DFT results

formula & symmetry & method & result \\
\hline
Y$_2$MgZr$_3$N$_6$ & No. 12 & DFT-r2SCAN & interband ε2 (3 eV) 2.6; interband ε2 (5 eV) 3.6 \\
NiPdRhS4 & Imma & DFT-r2SCAN & interband ε2 (3 eV) 14; interband ε2 (5 eV) 4.4 \\
CaNiCu & No. 8 & DFT-r2SCAN & interband ε2 (0.5 eV) 49; interband ε2 (0.75 eV) 28; interband ε2 (1 eV) 24; interband ε2 (1.25 eV) 23; interband ε2 (1.5 eV) 19; interband ε2 (2 eV) 14 \\
BaCu5In & I-4m2 & DFT-r2SCAN & interband ε2 (3 eV) 11; interband ε2 (5 eV) 5.2 \\
η-carbide Mo$_4$Ni$_2$C & - & DFT-r2SCAN & interband ε2 (0.5 eV) 59; interband ε2 (0.75 eV) 60; interband ε2 (1 eV) 47; interband ε2 (1.25 eV) 44; interband ε2 (1.5 eV) 46; interband ε2 (2 eV) 32 \\
Ba$_2$Pt$_3$AuSn$_4$ & No. 115 & DFT-r2SCAN & interband ε2 (3 eV) 5.8; interband ε2 (5 eV) 7.2 \\
Ta$_5$VFe$_4$ & No. 123 & DFT-r2SCAN & interband ε2 (0.5 eV) 84; interband ε2 (0.75 eV) 52; interband ε2 (1 eV) 40; interband ε2 (1.25 eV) 33; interband ε2 (1.5 eV) 28; interband ε2 (2 eV) 25 \\
YNi$_2$In$_3$ & No. 63 & DFT-r2SCAN & interband ε2 (3 eV) 15; interband ε2 (5 eV) 8.0 \\